Computed values

Within rVV10, MgBr<sub>2</sub> (R-3m, no. 166) is found to have a cell volume (hexagonal axes) of 243.2 Å³, a number of atoms in the cell of 9 and a volume per atom of 27.03 Å³.
Within r2SCAN+D4, CsHgZnSe<sub>2</sub> (Cmme, no. 67) is found to have a cell volume of 637.4 Å³ and a number of atoms in the cell of 20.
Within LDA, Ir<sub>3</sub>Ni (R-3m, no. 166) is found to have a cell volume (hexagonal axes) of 156.3 Å³, a number of atoms in the cell of 12 and a volume per atom of 13.03 Å³.
Within r2SCAN+rVV10, CsBa<sub>20</sub>O<sub>20</sub> (Cmmm, no. 65) is found to have a cell volume of 1897 Å³ and a number of formula units Z of 2.
RhSn (P213) was studied in MACE-MPA-0 (machine-learned potential), where its cell volume (8 atoms) equals 139.3 Å³.
InPbO<sub>3</sub> (P-31m, no. 162) was studied in LDA, where its cell volume (10 atoms) equals 175.3 Å³ and its volume per atom equals 17.53 Å³.
Within PBE+U, Rb<sub>2</sub>LiCo<sub>3</sub>F<sub>12</sub> (C2/m, no. 12) is found to have a cell volume (36 atoms) of 543.6 Å³.
Zr<sub>2</sub>CoCuSn<sub>2</sub> (I-42d, no. 122) was studied in r2SCAN, where its cell volume (Z = 4) equals 464.4 Å³.